According to r²SCAN, Zr₄NiPt₃Ge₄ [Pm] (-1.5% [010] uniaxial strain) has a longest Pt–X distance (X = first-shell neighbor) of 3.212 angstrom and a mean transverse normal strain of 0.485 %.